First-principles data

When LiAg2MnCl6 in P1 is calculated with r2SCAN+U, the magnetic moment per formula unit is 4.0 μB. When niobium diphosphide in C2/m is calculated with r²SCAN, the magnetic moment per formula unit is 0.00 μB.